We ran Eliashberg theory (on r2SCAN's linear response, with PBEsol's spin-orbit correction) on Ta2Nb3Mo2 (R-3m) and found that its coherence length without defects in r2SCAN, with any correction for spin-orbit coupling is 103 nm, its product of λ and the phonons' mean square energy in r2SCAN, with any correction for spin-orbit coupling is 251 meV² and its logarithmic mean energy of the phonons that couple in r2SCAN, with any correction for spin-orbit coupling is 16.3 meV.